Computed values

DFT-r2SCAN run on Hf5Co4Rh (space group P4/mmm) finished: energy above hull = 12 meV/atom, cohesive energy = 6.12 eV/atom, states at Fermi level = 0.43 per eV per atom, unenhanced Sommerfeld coefficient = 10.2 mJ/(mol K²), density = 12.61 g/cm³, formation energy with spin-orbit coupling = -0.516 eV/atom
r2SCAN+rVV10 run on SrSb2 (space group No. 35) finished: energy above hull = 18 meV/atom, cohesive energy = 3.31 eV/atom, states at Fermi level = 0.21 per eV per atom, unenhanced Sommerfeld coefficient = 1.50 mJ/(mol K²), density = 5.79 g/cm³, formation energy with spin-orbit coupling = -0.802 eV/atom